MgFe2Pd9 (I4/mmm), I4/mmm order with 56% unlike pairs / MACE-MPA-0 (machine-learned potential) / total-energy difference E − E(ordered P4/mmm): 6.655 meV atom⁻¹
Cd5HgSe2Te4 (P3m1) / DFT (r2SCAN) / E_f: -0.55 eV per atom
Sr(OH)2·H2O (Pmc2_1) / r²SCAN and r²SCAN+rVV10 (remark: signs depend on the cell's orientation) / electronic term of the EO tensor element r42: -0.25 pm/V / electronic term of the EO tensor element r51: -0.14 pm/V / electronic term of the EO tensor element r13: -0.14 pm/V / electronic term of the EO tensor element r23: -0.25 pm/V / electronic term of the EO tensor element r33: -0.05 pm/V
Sb3S4 (R-3m) / optB88-vdW / density of states within about 0.2 eV of the Fermi energy: 0.393 states/eV per atom
(11-20) ordered Mg0.5Hg0.25Zn0.25S surface (P3m1), 4.0 Å thick film / DFT (PBEsol) / surface ionization potential: 6.26 eV
MgRhIrO6 (P-31c) / DFT (r2SCAN) / density of states at the Fermi energy including spin-orbit interaction: 0.58 per eV per atom / E_coh (SOC): 4.61 eV per atom
KNaPb2As2 (P3m1) / r²SCAN+rVV10 shifted to the HSE06 gap / calculated energy difference ΔE (absorption onset minus band gap): 0.24 eV / photon energy at which the direct absorption coefficient reaches 10 μm⁻¹: 1.76 eV / direct-transition absorption coefficient α(589 nm): 22 per μm / photovoltaic efficiency limit of a 0.5 μm film from direct optical transitions: 13.8 %
NpAgFrSe3 (Cmcm) / r²SCAN+rVV10 shifted to the HSE06 gap / calculated energy difference ΔE (absorption onset minus band gap): 0.21 eV / photon energy at which the direct absorption coefficient reaches 10 μm⁻¹: 2.17 eV / direct-transition absorption coefficient α(589 nm): 3.7 per μm / photovoltaic efficiency limit of a 0.5 μm film from direct optical transitions: 19.8 %
Tc2Mo3Si3 (Ibam), spin-orbit: if heavy / r²SCAN with the coupling to phonons / Sommerfeld coefficient γ (r2SCAN, SOC-corrected where applicable): 29.75 mJ/(mol K²)
CsGeO6I (P312), lattice parameters set to RbGeO6I values / PBEsol+D3(BJ) / lowest zone-center optical phonon frequency (negative if imaginary): 80.69 cm-1 / ⟨ε∞⟩: 3.344 / n_avg (long-wavelength limit, mean over directions): 1.829 / birefringence n∥ − n⊥ relative to the optic axis: -0.190
PuNBr (P4/nmm) / r²SCAN+rVV10 / atomic volume: 20.1 Å³ per atom
C6H18AlCl3N2 (Pnma), ε_[100] = -1%, uniaxial / HSE06+D3 / calculated electronic band gap: 7.37 eV
Ti2NiPtGe2 (Pm) / DFT (r2SCAN) / E_hull: 23 meV atom⁻¹ / crystal binding energy relative to isolated atoms: 5.42 eV per atom / mass density: 8.45 g/cm³ / formation energy with SOC: -0.838 eV per atom
1T-manganese diselenide, +0.75% isotropic strain within the (0001) plane / r²SCAN+rVV10 / lattice strain perpendicular to the (0001) planes: -0.923 %
K5RbSi12O27 (P321) / r²SCAN+rVV10 / E_f: -2.83 eV per atom
Al2HgGeAs4 (I-42m), temperature: 300, grain: 50 / Boltzmann equation in PET-MAD, on a structure that the potential relaxed and DFT didn't / average phonon thermal conductivity at 300 K from Boltzmann transport with an ML potential: 8.14 W/mK / lattice thermal conductivity along the most conductive direction at 300 K from the Boltzmann transport equation with a machine-learned potential: 8.66 W/mK / lattice contribution to the thermal conductivity at 300 K, minimized over direction (Boltzmann equation, ML interatomic potential): 7.10 W/mK / max-to-min anisotropy ratio of the phonon thermal conductivity at 300 K from BTE calculations with a machine-learned force field: 1.22 / average isotopically pure lattice thermal conductivity at 300 K (BTE, machine-learning potential): 8.22 W/mK / MLIP-BTE average phonon linewidth normalized by frequency at 300 K: 0.77 %